[DFT-PBEsol] TaNbVSi6 (P2): lowest q = 0 optical phonon frequency ν_opt (minus sign if imaginary) = 131.2 1/cm, total EPC strength λ = 0.355, electronic MFP λ_e (T = 300 K) = 6.242 nm
[r2SCAN with HSE06 band edges] Ta3Ti/silica (remark: a learned potential made the glass; doubtful): p-type Schottky barrier height = 5.293 eV
[r2SCAN+rVV10 shifted to the HSE06 gap] C6H15Cl3N3P3 (P-1): static index of refraction (electronic only) = 1.79, electronic contribution to the dielectric constant = 3.19, index of refraction at 589 nm = 1.83, birefringence in the long-wavelength limit = 0.129, birefringence Δn at 589 nm = 0.159, Abbe number = 25
[r2SCAN+rVV10] Ba2CuAs3 (Fmmm): Fermi-level density of states = 0.29 per eV per atom
[DD-RSH-CAM+SOC] Na2Li2CaP2 (R-3m): calculated smallest direct gap = 2.231 eV
[DFT-r2SCAN] Ba2AgZn (P4/mmm): calculated bandgap energy = 0.00 eV
[DFT-r2SCAN] ScZr2Pt2 (P4/mbm): formation energy = -0.99 eV atom⁻¹
[r2SCAN + SOC] Ir2Se3 (R-3c), n-type carriers (remark: The undoped crystal's own electrons and holes change the coefficient by 10 μV/K or more up to 10¹⁸ per cm³ at 600 K and up to 10²⁰ at 900 K, and the second set's often at heavier doping and lower temperature too. Those values, of which some even have their sign reversed, hang on the gap, and on giving electrons and holes the same relaxation time. r2SCAN usually makes a gap too narrow. HSE06 gives these bands a gap of 1.07 eV): peak thermoelectric power factor per relaxation time at 300 K = 16 ×10¹⁰ W/(m K² s), peak thermoelectric power factor per relaxation time at 600 K = 52 ×10¹⁰ W/(m K² s), peak thermoelectric power factor per relaxation time at 900 K = 79 ×10¹⁰ W/(m K² s)
[DFT-HSE06] Al2MgO4 glass, Si dopant on an Al site, average over sites (remark: this method failed its lab check; a learned potential made the glass; the carrier often lies away from the defect): charge-state transition level (+1/0) referenced to the VBM = 5.03 eV, charge-state transition level (+1/0) under the CBM = 0.14 eV, charge-state transition level (0/-1) referenced to the VBM = 4.22 eV, charge-state transition level (0/-1) under the CBM = 0.96 eV
[r2SCAN+rVV10] Zn4TeSe3 (R3m), at 300 K: median mean free path of heat-carrying phonons = 130 nm, median group speed of heat-conducting phonon modes = 2.1 km s⁻¹, median heat-carrier lifetime = 54 ps
[DFT-r2SCAN] YPt2Al (Pnma): bare intraband plasma frequency ħω_p = 3.54 eV, minimum principal-axis bare plasma energy ħω_p,min = 2.96 eV, energy of the lowest plasmon mode = 14.13 eV, percentage of solar radiation absorbed by an opaque slab = 44 %, VLT (10 nm film) = 23 %, width of the hyperbolic region = 0.00 eV
[DFT-r2SCAN] KLiS2O7 (P-1): calculated smallest direct band-gap energy E_g,dir = 6.51 eV
[DFT-r2SCAN] LaAg4Ga (F-43m): calculated smallest direct band-gap energy E_g,dir = 0.49 eV
[r2SCAN+U] PbMnIrO6 (P-31c): mean Bader effective charge Q_B of Pb = 1.62 e, mean Bader effective charge Q_B of Mn = 2.00 e, mean Bader effective charge Q_B of Ir = 2.22 e, mean Bader effective charge Q_B of O = -0.97 e
[r2SCAN+rVV10] Mg2CdZnSe4 (I-42m), at 300 kelvin: median mean free path of heat-carrying phonons = 110 nm, median group speed of heat-conducting phonon modes = 2.1 km s⁻¹, median heat-carrier lifetime = 52 ps
[DFT-r2SCAN] NiWB glass (atomic ratio Ni:W:B = 50:38:12) (remark: a learned potential made the glass): specific heat capacity in the harmonic approximation at 500 K = 0.238 J g⁻¹ K⁻¹, specific heat capacity in the harmonic approximation at 600 K = 0.241 J g⁻¹ K⁻¹
[DFT-r2SCAN] Ge3WN4 (C2/c): ρ_calc = 7.33 g/cm³, formation energy with respect to competing phases = 20 meV per atom, atomisation energy per atom = 5.09 eV atom⁻¹, DOS(E_F) = 0.05 per eV per atom
[DFT-HSE06] fcc YH2: formation energy = -0.80 eV atom⁻¹ [expt.: formation enthalpy -226 kJ/mol]
[DFT-HSE06] Y2O3 glass, interstitial N atom (remark: this method missed its lab check; a learned potential made the glass): site-to-site standard deviation of the vertical transition level (+1 → 0) relative to the valence band maximum = 0.44 eV, site-to-site standard deviation of the vertical transition level (0 → +1) relative to the valence band maximum = 0.23 eV, site-to-site standard deviation of the vertical transition level (0 → -1) relative to the valence band maximum = 0.38 eV, site-to-site standard deviation of the vertical transition level (-1 → 0) relative to the valence band maximum = 0.28 eV, site-to-site standard deviation of the vertical transition level (-2 → -1) relative to the valence band maximum = 0.22 eV, site-to-site standard deviation of the vertical transition level (-2 → -3) relative to the valence band maximum = 0.32 eV
[DFT-r2SCAN] Nb6NiRu5 (C2/m): Fermi-level density of states = 0.72 per eV per atom
[DFT-r2SCAN] Nd2Tl (P63/mmc): main component V_zz of the EFG tensor at Tl = 2.94 ×10²¹ V/m², η of the EFG at Tl = 0.00
[DFT-r2SCAN] Sr2AuCu (Fm-3m): DOS near E_F (about ±0.2 eV) = 0.728 states/eV per atom, average Fermi velocity = 5.991 10⁵ m/s, direction-averaged ω_p = 5.675 eV, direction-averaged resistivity scaling figure of merit (ρ_0λ) = 10.91 10⁻¹⁶ Ω m²
[r2SCAN+rVV10] Na5PaTe5 (C2/m): mean energy of the filled tellurium 5p states measured from the valence band edge = -1.39 eV
[DFT-HSE06] BaFeSi4O10 (P4/ncc): largest sphere-integrated Fe moment magnitude = 3.46 Bohr magnetons